Calculated properties

Calculations on HgSb2 (I41/amd) with r²SCAN+rVV10 yield a bare plasma frequency ωpl of 6.10 eV, an RMS Fermi velocity of 9.89 ×10⁵ m/s, a ρ0λ product of 13.8 ×10⁻¹⁶ Ω m², an ωp,min of 4.46 eV, a maximum plasma energy ħω_p of 6.77 eV and a product of resistivity and electron mean free path along the most favourable axis of 11.5 ×10⁻¹⁶ Ω m².
Calculations on Ge on Cu's site in stannite Cu2HgGeS4 (I-42m) (in the growth that favours it most) with r²SCAN with HSE06 band edges (remark: further charges may be stable) yield a formation energy for EF in the middle of the band gap of 1.55 eV.
Calculations on ZrZn2 (P63/mmc) with DFT (r2SCAN) yield an interband ε2 averaged over 800–2500 nm of 37.
With DFT (r2SCAN), we obtain for HoRuSi (Pnma) a Vzz(Ru) of 6.73 ×10²¹ V/m², an EFG asymmetry parameter η at the Ru site of 0.19, a Ru quadrupolar coupling magnitude of 74.8 MHz, a Ru NQR frequency ν_NQR (highest line) of 22.3 MHz, a Vzz(Si) of 2.19 ×10²¹ V/m² and an EFG asymmetry parameter η at the Si site of 0.40.
With HSE12s, we obtain for a (001)-oriented YRu4P2 surface (P42/mnm) (3.7 Å film) (remark: doubtful: it includes the strain energy of another functional's geometry) a surface energy γ of 2.3 J/m^2.
Calculations on Ga2Al2As3Sb (R3m) with hybrid DFT (HSE06) yield a calculated band gap of 0.7 eV.
Calculations on MgTiRhGa (F-43m) with DFT (r2SCAN) yield a shear modulus μ of 54.5 GPa, a modulus of elasticity of 145 GPa, a Poisson ratio of 0.33, a calculated density of 6.82 g cm⁻³, a bulk modulus B of 142 GPa and an AU of 3.7.
With r²SCAN+rVV10 with HSE06 band edges, we obtain for a CuMnAs(100)/CuPN2(110) Schottky contact (remark: this method failed a lab check: a barrier's change between two metals on one substrate) a φBn of 2.11 eV and a φBp of 1.18 eV.
Calculations on GaAs0.3125Sb0.6875/AlAs on In0.6875Al0.3125P(001) with HSE06 with spin–orbit coupling yield a conduction band offset of the second layer with respect to the first layer of -0.162 eV, a valence band offset of the first layer with respect to the second layer of 1.32 eV, a calculated band gap of the first layer of 0.698 eV and a calculated band gap of the second layer of 1.85 eV.
Calculations on Zn2GeSe4 (I-4) with r²SCAN shifted to the HSE06 gap yield a calculated absorption onset relative to the band gap of 0.06 eV, a direct absorption onset at α = 10 μm⁻¹ of 2.82 eV, an α_direct at λ = 589 nm of 1.2 per μm and a theoretical maximum power conversion efficiency of a 0.5 μm thick solar cell from direct absorption of 20.1 %.
With DFT (r2SCAN), we obtain for Cs2RuTe3O12 (R-3m) a shortest Te–O distance of 1.90 Å, a shortest Ru–O distance of 1.98 Å and a shortest Cs–O distance of 3.07 Å.
With DFT (r2SCAN), we obtain for YCo2RhSi2 (Imma) a bare plasma frequency ωpl of 2.73 eV, an RMS Fermi velocity of 4.58 ×10⁵ m/s, a ρ0λ product of 32.5 ×10⁻¹⁶ Ω m², an ωp,min of 1.87 eV, a maximum plasma energy ħω_p of 3.75 eV and a product of resistivity and electron mean free path along the most favourable axis of 19.8 ×10⁻¹⁶ Ω m².